Computed values

r2SCAN meta-GGA run on ScIrPtSn [F-43m] finished: cell volume V = 275.2 Å³, number of atoms in the cell = 16, volume per atom = 17.20 Å³
HSE06 hybrid DFT run on scheelite-type KO4Tc finished: cell volume V = 424.6 Å³, number of formula units Z = 4
GGA-PBEsol run on AgNiSn6 [P3, no. 143] finished: cell volume V (Z = 3) = 565.2 Å³, volume per atom = 23.55 Å³
HSE06 hybrid DFT run on Lu2SeO6 [P321] finished: cell volume V (27 atoms) = 330.8 Å³, volume per atom = 12.25 Å³
GFN1-xTB (tight binding) run on Ga2InN3 [Cm, no. 8] finished: cell volume V = 339.6 Å³, number of formula units Z = 4
r²SCAN+rVV10 run on Hf4Nb8Sb8Si12Te4Tl [I4/mmm, no. 139] finished: cell volume V = 1455 Å³, number of atoms in the cell = 74
PBE+D3(BJ) run on Sb2SSeTe [Pm] finished: cell volume V = 273.0 Å³, number of atoms in the cell = 10
GGA-PBEsol run on Al2LaSiZn [I4mm, no. 107] finished: cell volume V (10 atoms) = 190.1 Å³